Crystal  Symmetry  Functional  Result
AsO₆Sc₃  P2₁/c  r2SCAN+rVV10  cell volume (Z = 8) 992.0 Å³
MoNbW  P3m1  PET-OMat-S (machine-learned potential)  conventional cell volume (3 atoms) 49.91 Å³
MgMn₃Rh₄Te₄  P4̄m2  DFT (r2SCAN)  unit cell volume 233.6 Å³; number of formula units Z 1
In₂NbRh₃  P4/mmm  DFT (r2SCAN)  cell volume V (6 atoms) 97.18 Å³
Nd2Ni3As4  C222  DFT (r2SCAN)  unit cell volume 322.6 Å³; number of atoms in the cell 18
BNU₂  R3̄m  DFT-PBE  unit cell volume (hexagonal axes) 329.5 Å³; number of formula units Z 6
Ag₂CuIn₂Ni  P3m1  SevenNet-0 (machine-learned potential)  volume of the unit cell (Z = 1) 101.9 Å³
Cu5ScO4  Immm  DFT (r2SCAN)  volume of the unit cell (Z = 2) 240.4 Å³
Sn2Si5C  Cmm2  DFT-PBEsol  volume of the conventional unit cell 322.9 Å³; number of formula units Z 2; volume per atom 20.18 Å³
Ag₂GaHg₄InSe₈  Pm  DFT-PBEsol  unit cell volume 437.7 Å³; number of formula units Z 1; volume per atom 27.35 Å³
ZrTi3Co2Pb2  Pm  DFT-PBEsol  unit cell volume 143.5 Å³; number of formula units Z 1
O₄SiSn  I4₁md  PET-OMAD-S (machine-learned potential)  conventional cell volume 240.4 Å³; number of formula units Z 4
LaB₆ (lanthanum hexaboride)  Pm3̄m  DFT-PBEsol  cell volume V 70.53 Å³; number of formula units Z 1; volume per atom 10.08 Å³
Ba₄F₆Li₂O₆OsSc  I4/mmm  r2SCAN+rVV10  conventional cell volume 526.4 Å³; number of atoms in the cell 40
Mg₆NTl₂  Fm3̄m  PET-OMAD-S (machine-learned potential)  unit cell volume (36 atoms) 691.0 Å³
AlCu  P6/mmm  r2SCAN-L  unit cell volume (6 atoms) 90.11 Å³